DFT results

With DFT-PBE, we obtain for YbSbN2 (R-3m) a net moment of 0.00 μB/atom. With r2SCAN+rVV10, we obtain for KAgPdF6 (I-4) an energy above competing phases of 25 meV/atom. With r2SCAN+rVV10, we obtain for La2Te (I4/mmm) a density of 7.07 g/cm³, a cohesive energy of 4.89 eV/atom and a states at Fermi level of 0.879 per eV per atom. With DFT (r2SCAN), we obtain for CsCdScSe3 (Cmcm) a static permittivity of 21.5.